DFT results

[r2SCAN+U] Cl6 Hg3 Np1 Se2 (#12): field gradient Vzz (Se) = -23.5 ×10²¹ V/m², field gradient's asymmetry (Se) = 0.51
[r2SCAN] LaAg5F8 (I-4m2): field gradient Vzz (La) = -2.68 ×10²¹ V/m², field gradient's asymmetry (La) = 0.00, quadrupole coupling size (La) = 13.3 MHz, highest NQR line (La) = 2.86 MHz
[r2SCAN+rVV10] C7H5ClN2O2 (#2): field gradient Vzz (Cl) = 37.7 ×10²¹ V/m², field gradient's asymmetry (Cl) = 0.11, quadrupole coupling size (Cl) = 74.4 MHz, highest NQR line (Cl) = 37.3 MHz
[r2SCAN] PbCr5Se8 (C2/m): field gradient Vzz (Pb) = -63.9 ×10²¹ V/m², field gradient's asymmetry (Pb) = 0.37
[r2SCAN+U] Fr4 Np3 O17 Si4 (#12): field gradient Vzz (Si) = 2.17 ×10²¹ V/m², field gradient's asymmetry (Si) = 0.36
[r2SCAN+U+rVV10] O1-NiO2 (#164): field gradient Vzz (Ni) = -2.05 ×10²¹ V/m², field gradient's asymmetry (Ni) = 0.00, quadrupole coupling size (Ni) = 8.02 MHz, highest NQR line (Ni) = 4.01 MHz, field gradient Vzz (O) = -4.03 ×10²¹ V/m², field gradient's asymmetry (O) = 0.00
[r2SCAN] Pd2 Pt1 Si1 (#69): field gradient Vzz (Si) = -3.16 ×10²¹ V/m², field gradient's asymmetry (Si) = 0.20
[r2SCAN] Ba1 In2 Sn2 (#139): field gradient Vzz (Ba) = 2.59 ×10²¹ V/m², field gradient's asymmetry (Ba) = 0.00, quadrupole coupling size (Ba) = 14.8 MHz, highest NQR line (Ba) = 7.40 MHz, field gradient Vzz (In) = -2.36 ×10²¹ V/m², field gradient's asymmetry (In) = 0.00
[r2SCAN] Al4 Co5 Zn1 (#123): field gradient Vzz (Zn) = 0.25 ×10²¹ V/m², field gradient's asymmetry (Zn) = 0.93, quadrupole coupling size (Zn) = 0.734 MHz, highest NQR line (Zn) = 0.196 MHz
[r2SCAN] Na3Ca2BiO6 (Fddd): field gradient Vzz (Ca) = 2.43 ×10²¹ V/m², field gradient's asymmetry (Ca) = 0.16, quadrupole coupling size (Ca) = 2.39 MHz, highest NQR line (Ca) = 0.512 MHz, field gradient Vzz (Bi) = 2.82 ×10²¹ V/m², field gradient's asymmetry (Bi) = 0.94
[r2SCAN] Ag1 Cu2 Pd6 (#69): field gradient Vzz (Cu) = -0.77 ×10²¹ V/m², field gradient's asymmetry (Cu) = 0.26, quadrupole coupling size (Cu) = 4.09 MHz, highest NQR line (Cu) = 2.07 MHz, field gradient Vzz (Ag) = -1.91 ×10²¹ V/m², field gradient's asymmetry (Ag) = 0.59
[r2SCAN] La12Co6Zn (Im-3): field gradient Vzz (La) = -8.62 ×10²¹ V/m², field gradient's asymmetry (La) = 0.44, quadrupole coupling size (La) = 43.0 MHz, highest NQR line (La) = 9.02 MHz, field gradient Vzz (Co) = -3.29 ×10²¹ V/m², field gradient's asymmetry (Co) = 0.15